First-principles data

crystal & space group & method & result \\
\hline
Ca$_2$PBr & P$\bar{6}$m2, #187 & revTPSS & volume of the unit cell 127.1 Å³; number of atoms in the cell 4; volume per atom 31.79 Å³ \\
CaAgGa$_2$ & Cmcm, #63 & r²SCAN & volume of the unit cell 319.5 Å³; number of formula units Z 4 \\
Ti3Ge2 & P4/mbm & r²SCAN & volume of the unit cell 159.9 Å³; number of formula units Z 2; volume per atom 15.99 Å³ \\
CaBeF$_4$ (calcium tetrafluoroberyllate) & P6$_2$22, #180 & r²SCAN & volume of the unit cell (Z = 3) 256.1 Å³ \\